Computed values

monoclinic Sr₂LaNbO₆ [C2/m, no. 12] by r2SCAN+D3(BJ) -> lowest optical phonon at the zone centre (negative if imaginary) 20.60 cm⁻¹, mean electronic relative permittivity 4.298, long-wavelength refractive index (mean over directions) 2.073